Computed values

VIrAl2 (Fm-3m) by r2SCAN → energy above hull (E_hull) 0.0 meV per atom, E_coh per atom 5.51 eV/atom, Fermi-level density of states 0.36 per eV per atom, bare linear specific-heat coefficient γ_b 3.44 mJ/(mol K²), ρ 8.83 g/cm^3, spin-orbit-corrected formation energy per atom -0.754 eV/atom
HfZrN2 (hafnium zirconium nitride) (P6_3/mmc) by r2SCAN → energy above hull (E_hull) 0.0 meV per atom, E_coh per atom 7.38 eV/atom, Fermi-level density of states 0.06 per eV per atom, bare linear specific-heat coefficient γ_b 0.56 mJ/(mol K²), ρ 10.4 g/cm^3, spin-orbit-corrected formation energy per atom -1.968 eV/atom
VFe14Ga (Cmmm) by r2SCAN → energy above hull (E_hull) 11 meV per atom, E_coh per atom 4.61 eV/atom, Fermi-level density of states 0.47 per eV per atom, bare linear specific-heat coefficient γ_b 17.8 mJ/(mol K²), ρ 7.86 g/cm^3
Mn3V3Se8 (manganese vanadium selenide) (R-3m) by r2SCAN → energy above hull (E_hull) 39 meV per atom, E_coh per atom 4.05 eV/atom, Fermi-level density of states 0.62 per eV per atom, bare linear specific-heat coefficient γ_b 20.3 mJ/(mol K²), ρ 5.14 g/cm^3